DFT results

Formula; Space group; Case; Method; Remark; Result
HfZrO4; Pc; La on Hf's site next to La on Zr's site, an ordered alloy; r2SCAN; "the host may rearrange around La_Hf–La_Zr(+1); the host may rearrange around La_Hf(+1)"; binding energy (positive if they attract) (La_Hf(+1) + La_Zr(0) → La_Hf–La_Zr(+1)) 0.34 eV
C₁₂H₈N₂O₄S₃; #18; -; r2SCAN+rVV10; -; "hole mass (along c) 5.4 m_e; hole mass (along a) 14 m_e; hole mass (along b) 15 m_e"
chromium titanium molybdenum oxide CrTiMoO₆; #102; 300 K; r2SCAN+U; -; "lattice thermal conductivity within one 100 nm grain (a) 4.7 W/(m K); lattice thermal conductivity within one 100 nm grain (b) 4.7 W/(m K); lattice thermal conductivity within one 100 nm grain (c) 4.3 W/(m K)"
TiFeCo2; P4/mmm; -; r2SCAN; -; energy of formation -0.30 eV/atom